Formula; Symmetry; System; Method; Remark; Result
tetragonal BaAu2Ga2; P4/nmm, #129; neutral V(Ba), simulation box of 40 atoms; GGA-PBEsol; -; density of electronic states g(E) within roughly 0.4 eV on either side of the Fermi level 0.533 states/eV per atom
monoclinic CaYAu2Zn2; C2/m, #12; -; optB88-vdW; -; density of electronic states g(E) within roughly 0.4 eV on either side of the Fermi level 0.614 states/eV per atom
monoclinic Ni2CuS6; C2/m, #12; -; rVV10; -; density of electronic states g(E) within roughly 0.4 eV on either side of the Fermi level 0.583 states/eV per atom
fcc nickel; -; Be(Ni), on 1 of 27 sublattice sites; r2SCAN meta-GGA; -; "density of electronic states g(E) within roughly 0.4 eV on either side of the Fermi level 1.096 states/eV per atom; spin polarisation near the Fermi level -72.68 %; total spin moment per cell 18.46 μB; largest on-site spin moment 0.807 μB"
trigonal In5GaN3As3; P3m1, #156; under an applied pressure of 5 GPa; rev-vdW-DF2; -; density of electronic states g(E) within roughly 0.4 eV on either side of the Fermi level 0.293 states/eV per atom
tetragonal CrW3Sb8; P422, #89; -; PBEsol+SOC; not the ground state; "density of electronic states g(E) within roughly 0.4 eV on either side of the Fermi level 0.702 states/eV per atom; largest on-site spin moment 2.785 μB; maximum absolute local orbital moment 0.021 μB"
monoclinic WSe3 (tungsten triselenide); C2/m, #12; -; DFT-LDA; -; density of electronic states g(E) within roughly 0.4 eV on either side of the Fermi level 0.552 states/eV per atom
tetragonal Fe9Co2Ni; P4/mmm, #123; -; TASK; -; "density of electronic states g(E) within roughly 0.4 eV on either side of the Fermi level 0.487 states/eV per atom; spin polarisation near the Fermi level -47.57 %; largest on-site spin moment 2.998 μB"
monoclinic HfTaTeSSe2; Pm, #6; (1+1) SL; rVV10; -; density of electronic states g(E) within roughly 0.4 eV on either side of the Fermi level 0.474 states/eV per atom
monoclinic Ge6Si5C3; Cm, #8; under an applied pressure of 4 GPa; BEEF-vdW; -; density of electronic states g(E) within roughly 0.4 eV on either side of the Fermi level 0.062 states/eV per atom
orthorhombic Ta3W3Mo2; Amm2, #38; Nb(Ta) (next to 2 Mo, 2 Ta and 4 W), on 1 of 12 sublattice sites; GGA-PBEsol; -; density of electronic states g(E) within roughly 0.4 eV on either side of the Fermi level 0.554 states/eV per atom
tetragonal MgCdY6Si4; P4/mmm, #123; -; r2SCAN meta-GGA; -; density of electronic states g(E) within roughly 0.4 eV on either side of the Fermi level 0.754 states/eV per atom
triclinic Ag7Cu; P-1, #2; neutral Cu(Ag) (site 1 of 4), simulation box of 24 atoms; DFT-LDA; doubtful: the k-mesh, or the interpolation on it, may be too coarse; density of electronic states g(E) within roughly 0.4 eV on either side of the Fermi level 0.252 states/eV per atom
tetragonal La2Ir3AgSb4; P-4m2, #115; -; HSE12; -; density of electronic states g(E) within roughly 0.4 eV on either side of the Fermi level 0.332 states/eV per atom
Bi3RuFe2O9; C2/m; -; GGA-PBEsol; -; "density of electronic states g(E) within roughly 0.4 eV on either side of the Fermi level 0.614 states/eV per atom; spin polarisation near the Fermi level -43.43 %; largest on-site spin moment 2.558 μB"
Cu2Al3; P-3m1; Bi substituting for Al (11-fold site), 1 in 18; GGA-PBEsol; -; density of electronic states g(E) within roughly 0.4 eV on either side of the Fermi level 0.292 states/eV per atom
cubic Zr4Pt7Ge6; Im-3m, #229; under an applied pressure of 2.5 GPa; GGA-PBEsol; -; density of electronic states g(E) within roughly 0.4 eV on either side of the Fermi level 0.724 states/eV per atom
tetragonal BaSr2Mg; P4mm, #99; -; HISS+SOC; -; density of electronic states g(E) within roughly 0.4 eV on either side of the Fermi level 0.989 states/eV per atom
trigonal AgZnGa; P3m1, #156; Al(Ga), on 1 of 9 sublattice sites; TM; doubtful; density of electronic states g(E) within roughly 0.4 eV on either side of the Fermi level 0.350 states/eV per atom
tetragonal Ba2Au3Sn4Ge; P-4m2, #115; neutral V(Ba), simulation box of 30 atoms; HSE06 hybrid DFT; -; density of electronic states g(E) within roughly 0.4 eV on either side of the Fermi level 0.364 states/eV per atom
monoclinic Y3Ir7B2; C2/m, #12; neutral V(Ir) (6-fold site), simulation box of 36 atoms; r2SCAN meta-GGA; -; density of electronic states g(E) within roughly 0.4 eV on either side of the Fermi level 0.672 states/eV per atom
Ta2VIr3Rh3Co3; P-1; -; GGA-PBEsol; -; "density of electronic states g(E) within roughly 0.4 eV on either side of the Fermi level 0.722 states/eV per atom; G_VRH 177.6 GPa; Hill-averaged Young's modulus 445.8 GPa; highest phonon frequency at q = 0 for the cell used in the calculation 265.4 cm^-1; excess enthalpy over a mechanical mixture of Pmmm VIrRhCo and Pmmm TaIrRhCo 12.17 meV atom⁻¹; VRH Poisson's ratio 0.255"
rhombohedral NiAuAg2; R3m, #160; -; r2SCAN meta-GGA; -; "density of electronic states g(E) within roughly 0.4 eV on either side of the Fermi level 0.635 states/eV per atom; spin polarisation near the Fermi level -52.48 %; largest on-site spin moment 0.613 μB"
orthorhombic La3SbAs2; Immm, #71; -; HSE06 hybrid DFT; -; density of electronic states g(E) within roughly 0.4 eV on either side of the Fermi level 0.079 states/eV per atom